With r²SCAN, we obtain for Na3PuV2S6 (space group C2/m) a magnetization M of 0.75 μB/atom. Calculations on Ca3Mg7Sn4 (space group C2/m, no. 12) with r²SCAN yield a magnetization M of 0.00 μB/atom.